We ran r²SCAN+rVV10 on monoclinic Pu$_2$CeCs$_2$Se$_6$ (C2/m) and found that its energy above the ground-state hull is 19 meV per atom, its cohesive energy E$_c$ is 4.52 eV atom⁻¹, its density ρ is 5.74 g cm⁻³ and its formation energy per atom including spin-orbit coupling is -1.840 eV atom⁻¹.
When tetragonal NiCs$_2$F$_5$ (P4/mmm) (-3.6% uniaxial strain along [001], other dimensions held) is calculated with sX-LDA, the calculated band gap is 3.43 eV.
When K2NaH2F (Cm) (+2.4% biaxial strain in the (001) plane) is calculated with GW (G0W0@r²SCAN), the calculated band gap is 6.01 eV.
When interstitial B in amorphous La2O3 (mean over sites) is calculated with HSE06 (remark: this method failed its lab check; a learned potential made the glass; only 1 of 4 sites gave a value), the effective electron–electron correlation energy U (charge state +2) is -0.59 eV.
We ran HSE06+D3(BJ) on monoclinic H$_4$SnP$_2$F$_2$ (C2/m) and found that its lowest optical phonon frequency at Γ (imaginary shown as negative) is 70.25 cm-1.
When triclinic SnVO$_5$P (P-1) (at 600 K) is calculated with r²SCAN+U, the median mean free path of heat-carrying phonons is 2.4 nm, the median heat-carrier speed is 2.4 km s⁻¹ and the median lifetime of heat-carrying phonons is 1.1 ps.
When Zn2SSe (R3m) is calculated with PBEsol (remark: without LO-TO splitting), the highest-frequency Γ mode without LO–TO splitting is 301 cm-1.
We ran r²SCAN on hexagonal Sn$_3$Ni$_2$ (P6$_3$/mmc) and found that its real part ε$_1$ of the complex permittivity for 633 nm light is 0.80 and its absorptive part ε$_2$ of the complex permittivity for 633 nm light is 31.
When free carriers (electrons) in half-Heusler BiNiHo is calculated with r²SCAN+SOC (remark: The undoped crystal's own electrons and holes change the coefficient by 10 μV/K or more up to 10¹⁸ per cm³ at 300 K, up to 10²⁰ at 600 K and up to 10²⁰ at 900 K, and the second set's often at heavier doping and lower temperature too. Those values hang on the gap, and on giving electrons and holes the same relaxation time. In the DFT code and without spin-orbit coupling, HSE06 gives these bands a gap of 0.30 eV), the S (600 K, doping 1e+18 cm⁻³) is -13 μV K⁻¹, the S (600 K, doping 1e+19 cm⁻³) is -148 μV K⁻¹, the S (600 K, doping 1e+20 cm⁻³) is -278 μV K⁻¹ and the S (600 K, doping 1e+21 cm⁻³) is -107 μV K⁻¹.
When B incorporated on the Si sublattice neighboring the H interstitial in low quartz (silicon dioxide) is calculated with PBE0, the (0/+) defect level above the top of the valence band is 0.50 eV.
We ran r²SCAN+rVV10 with dielectric-dependent hybrid r²SCAN band edges on chalcopyrite MgGeP$_2$ (001) on top of tetragonal InGaP$_2$ (001) [zincblende (100)] (remark: not checked against measurements) and found that its valence band offset ΔE$_v$ (positive if lower in InGaP$_2$) is -0.34 eV and its conduction band offset ΔE$_c$ (positive if lower in InGaP$_2$) is 0.03 eV.
When monoclinic C$_{10}$H$_8$Br$_2$Cl$_2$CuN$_2$ (P2$_1$/c) is calculated with r²SCAN+rVV10, the mean net atomic charge of N from Bader analysis is -1.32 e, the mean net atomic charge of H from Bader analysis is 0.11 e, the mean net atomic charge of Cu from Bader analysis is 1.02 e, the mean net atomic charge of C from Bader analysis is 0.20 e, the mean net atomic charge of Br from Bader analysis is -0.01 e and the mean net atomic charge of Cl from Bader analysis is -0.63 e.